compound; symmetry; system; experiment; method; remark; result
Sr3Pd2Bi4; C2/m, no. 12; -; -; r²SCAN+rVV10; -; "unscreened plasma energy of the conduction electrons 1.54 eV; smallest principal Drude plasma energy ħω_p 0.77 eV; lowest plasmon energy 11.01 eV; opaque-surface solar absorptance α_sol 54 %; visible light transmission (VLT) through a 10 nm film 25 %; spectral extent of optical hyperbolicity 0.00 eV"
Au2VBr6; C2/c, no. 15; -; -; r²SCAN+U+rVV10; -; "electric field gradient (EFG) Vzz at vanadium nuclei 5.52 ×10²¹ V/m²; EFG asymmetry (V) 0.39; magnitude of the V quadrupole coupling constant 6.94 MHz; highest NQR transition frequency for V 1.46 MHz"
Ca2MgAu4Al3; P-4m2, no. 115; -; -; r2SCAN; -; "CIELAB lightness 88; CIELAB a* 0.00; CIELAB b* 1; C* (CIELAB color) 1"
Ca2AgZn2; C2/c; -; -; r2SCAN; -; "unscreened plasma energy of the conduction electrons 4.22 eV; smallest principal Drude plasma energy ħω_p 3.85 eV; lowest plasmon energy 9.99 eV; plasmonic figure of merit −ε′/ε″ at 633 nm 1.5; opaque-surface solar absorptance α_sol 24 %; visible light transmission (VLT) through a 10 nm film 41 %"
Pd3BBi; Pm-3m; -; -; r2SCAN; -; "average Bader charge of Pd -0.21 e; average Bader charge of B 0.03 e; average Bader charge of Bi 0.61 e"
V12CoSi3; Pmmm; -; -; r2SCAN; -; "shear modulus 107 GPa; E-modulus 274 GPa; Poisson ratio 0.28; crystal density 6.20 g/cm3; B 212 GPa; universal anisotropic index 0.07"
Ag2SeO4 (silver selenate); Fddd, no. 70; -; -; r2SCAN; -; "formation energy relative to the convex hull 0.0 meV per atom; cohesive energy of the solid 3.34 eV per atom; crystal density 5.77 g/cm3"
ScMgIr2; P4/mmm, no. 123; -; -; r2SCAN; -; theoretical fundamental gap including spin–orbit effects 0.00 eV
MnFeSiO4; Pnma, no. 62; -; -; r²SCAN+U; -; "average Bader volume per Mn atom 10.4 Å³; average Bader volume per Fe atom 10.1 Å³; average Bader volume per Si atom 2.9 Å³; average Bader volume per O atom 14.1 Å³"
Au4SnSb; C2/m, no. 12; -; -; r2SCAN; -; DOS at EF 0.37 per eV per atom
RbCaGaF6; Imma; -; -; HSE06; -; theoretical band-gap energy 8.28 eV
La0.25Bi0.75VO4; I41/amd; random alloy; -; HSE06; -; "theoretical fundamental gap including spin–orbit effects 3.87 eV; theoretical Eg bowing factor 0.66 eV; band gap bowing with SOC 0.91 eV"
Y2SbAs; P63/mmc, no. 194; -; -; HSE06; -; theoretical band-gap energy 0.00 eV
K2TeO2F4; I4/m; -; -; LDA; -; electron effective mass 0.84 m0
Ti2SbTe2; R-3m, no. 166; -; -; r²SCAN+rVV10; -; net magnetic moment μ 0.00 μ_B/atom
Cs2PbCl2F2; I4/mmm, no. 139; -; -; r²SCAN+rVV10; -; "electric field gradient (EFG) Vzz at cesium nuclei 1.31 ×10²¹ V/m²; EFG asymmetry (Cs) 0.00; magnitude of the Cs quadrupole coupling constant 0.108 MHz; highest NQR transition frequency for Cs 0.023 MHz; electric field gradient (EFG) Vzz at lead nuclei -7.26 ×10²¹ V/m²; EFG asymmetry (Pb) 0.00"
ullmannite-type BiIrS; -; T/K = 600; -; r2SCAN; -; "third-order force as a percentage of the second-order force for classical thermal displacements 18; four-phonon share of heat-carrying phonon scattering in per cent 10; coherences' conductivity κC as a percentage of total lattice thermal conductivity 1"
SrS; Pm-3m; -; SrS (NaCl type, Fm-3m): smallest direct gap = 4.83 eV (single crystal, 2 K, direct gap at X point); r2SCAN; -; theoretical direct gap Eg,dir 2.400 eV
NaCu(SO4)F; C2/c, no. 15; -; -; r²SCAN+U; -; cell volume per atom 11.6 A^3/atom
Co2AgCu3; P3m1, no. 156; point defect Ni_Cu (next to 3 Ag and 9 Cu), doped with 8.33% nickel; -; HISS; doubtful: the cells may be in different spin or electronic states, so their differences needn't come from the stated change; "mean density of states in a window of roughly ±0.4 eV centred on EF 0.235 states/eV per atom; spin polarization P close to the Fermi level -12.41 %; net spin magnetization integrated over the cell 15.81 μ_B; maximum spin magnetic moment on a single atom 2.283 μ_B"
Y3Ag2Ga; P-3m1; -; -; r2SCAN; -; "ħω_p 3.66 eV; rms electron group velocity at EF 4.14 ×10⁵ m/s; ρ0λ product 16.3 ×10⁻¹⁶ Ω m²; smallest intraband plasma frequency 3.43 eV; maximum plasma frequency 3.77 eV; product of bulk resistivity and mean free path (ρ0λ) along the optimal axis 15.3 ×10⁻¹⁶ Ω m²"
Ag3BiSe4; I-42m, no. 121; -; -; PBEsol; -; "589 nm reflectivity 29.79 %; real refractive index (589 nm) 2.965; 589 nm extinction coefficient 1.081; real refractive index (193 nm) 1.982; 193 nm extinction coefficient 1.825"
FrSb(AsO4)2; P-3; -; -; HSE06; -; "theoretical Eg^dir 4.55 eV; theoretical fundamental gap including spin–orbit effects 4.25 eV; theoretical minimum vertical band gap in the presence of SOC 4.46 eV"
NdOF (neodymium oxyfluoride); Pnma, no. 62; -; NdOF (phase not stated): refractive index = 1.82 (at 589 nm); r²SCAN shifted to the HSE06 gap; -; "refractive index na at 589 nm 1.89; RI at 589 nm (along b) 1.88; refractive index along the c axis at 589 nm 1.89"